DFT results

Task: estimate the r2SCAN result for PtB in P-3m1.
Answer: imaginary part of the dielectric constant due to interband transitions at 3 eV 14 and imaginary part of the dielectric constant due to interband transitions at 5 eV 9.2

Task: estimate the r2SCAN result for intermetallic In₂Ga₆Al in Cmmm.
Answer: imaginary part of the dielectric constant due to interband transitions at 3 eV 9.4 and imaginary part of the dielectric constant due to interband transitions at 5 eV 1.8

Task: estimate the r2SCAN result for the lanthanum iridium aluminum silicide La₂Ir₄AlSi₃ in P4̄m2.
Answer: imaginary part of the dielectric constant due to interband transitions at 0.5 eV 41, imaginary part of the dielectric constant due to interband transitions at 0.75 eV 36, imaginary part of the dielectric constant due to interband transitions at 1 eV 31, imaginary part of the dielectric constant due to interband transitions at 1.25 eV 21, imaginary part of the dielectric constant due to interband transitions at 1.5 eV 25 and imaginary part of the dielectric constant due to interband transitions at 2 eV 14

Q: What does r2SCAN give for intermetallic Ag₂In₅ in I4/mmm?
A: The imaginary part of the dielectric constant due to interband transitions at 3 eV is 4.1 and the imaginary part of the dielectric constant due to interband transitions at 5 eV is 1.5.

Task: estimate the r²SCAN+rVV10 result for Ca2PtGa in R3m.
Answer: imaginary part of the dielectric constant due to interband transitions at 0.5 eV 91, imaginary part of the dielectric constant due to interband transitions at 0.75 eV 25, imaginary part of the dielectric constant due to interband transitions at 1 eV 11, imaginary part of the dielectric constant due to interband transitions at 1.25 eV 9.9, imaginary part of the dielectric constant due to interband transitions at 1.5 eV 8.2 and imaginary part of the dielectric constant due to interband transitions at 2 eV 6.5

Q: What does r2SCAN give for intermetallic RhIr₂Zn₅ in I4/mmm?
A: The imaginary part of the dielectric constant due to interband transitions at 0.5 eV is 69, the imaginary part of the dielectric constant due to interband transitions at 0.75 eV is 61, the imaginary part of the dielectric constant due to interband transitions at 1 eV is 43, the imaginary part of the dielectric constant due to interband transitions at 1.25 eV is 29, the imaginary part of the dielectric constant due to interband transitions at 1.5 eV is 21 and the imaginary part of the dielectric constant due to interband transitions at 2 eV is 21.

Q: What does r2SCAN give for intermetallic RhZnAl₄ in I4₁/amd?
A: The imaginary part of the dielectric constant due to interband transitions at 0.5 eV is 101, the imaginary part of the dielectric constant due to interband transitions at 0.75 eV is 41, the imaginary part of the dielectric constant due to interband transitions at 1 eV is 25, the imaginary part of the dielectric constant due to interband transitions at 1.25 eV is 15, the imaginary part of the dielectric constant due to interband transitions at 1.5 eV is 8.1 and the imaginary part of the dielectric constant due to interband transitions at 2 eV is 6.3.

Task: estimate the r2SCAN result for VMnRuGa in F-43m.
Answer: imaginary part of the dielectric constant due to interband transitions at 0.5 eV 81, imaginary part of the dielectric constant due to interband transitions at 0.75 eV 60, imaginary part of the dielectric constant due to interband transitions at 1 eV 37, imaginary part of the dielectric constant due to interband transitions at 1.25 eV 23, imaginary part of the dielectric constant due to interband transitions at 1.5 eV 25 and imaginary part of the dielectric constant due to interband transitions at 2 eV 32

Q: What does r2SCAN give for intermetallic YMg₂Rh₂ in P4/mbm?
A: The imaginary part of the dielectric constant due to interband transitions at 0.5 eV is 21, the imaginary part of the dielectric constant due to interband transitions at 0.75 eV is 29, the imaginary part of the dielectric constant due to interband transitions at 1 eV is 39, the imaginary part of the dielectric constant due to interband transitions at 1.25 eV is 27, the imaginary part of the dielectric constant due to interband transitions at 1.5 eV is 21 and the imaginary part of the dielectric constant due to interband transitions at 2 eV is 22.

Task: estimate the r2SCAN result for intermetallic Hf₃Zn₂Al in P4/mmm.
Answer: imaginary part of the dielectric constant due to interband transitions at 3 eV 15 and imaginary part of the dielectric constant due to interband transitions at 5 eV 8.7

Task: estimate the r2SCAN result for intermetallic MgPd₁₄Al in P4/mmm.
Answer: imaginary part of the dielectric constant due to interband transitions at 0.5 eV 90, imaginary part of the dielectric constant due to interband transitions at 0.75 eV 67, imaginary part of the dielectric constant due to interband transitions at 1 eV 51, imaginary part of the dielectric constant due to interband transitions at 1.25 eV 34, imaginary part of the dielectric constant due to interband transitions at 1.5 eV 27 and imaginary part of the dielectric constant due to interband transitions at 2 eV 18

Q: What does r2SCAN give for the strontium tin silicide Sr₅SnSi₂ in I4/mcm?
A: The imaginary part of the dielectric constant due to interband transitions at 3 eV is 11 and the imaginary part of the dielectric constant due to interband transitions at 5 eV is 5.3.

Task: estimate the r²SCAN+rVV10 result for Ba4Se2IBr in P2/m.
Answer: imaginary part of the dielectric constant due to interband transitions at 3 eV 0.29 and imaginary part of the dielectric constant due to interband transitions at 5 eV 3.0

Q: What does r2SCAN give for intermetallic Ca₂Pd₃PtGa₄ in P4̄m2?
A: The imaginary part of the dielectric constant due to interband transitions at 0.5 eV is 114, the imaginary part of the dielectric constant due to interband transitions at 0.75 eV is 55, the imaginary part of the dielectric constant due to interband transitions at 1 eV is 37, the imaginary part of the dielectric constant due to interband transitions at 1.25 eV is 28, the imaginary part of the dielectric constant due to interband transitions at 1.5 eV is 23 and the imaginary part of the dielectric constant due to interband transitions at 2 eV is 12.

Q: What does r2SCAN give for intermetallic BaLaIn₂Sn₂ in P3̄m1?
A: The imaginary part of the dielectric constant due to interband transitions at 3 eV is 17 and the imaginary part of the dielectric constant due to interband transitions at 5 eV is 7.0.

Q: What does r2SCAN give for DyHg3 in P63/mmc?
A: The imaginary part of the dielectric constant due to interband transitions at 3 eV is 10 and the imaginary part of the dielectric constant due to interband transitions at 5 eV is 5.2.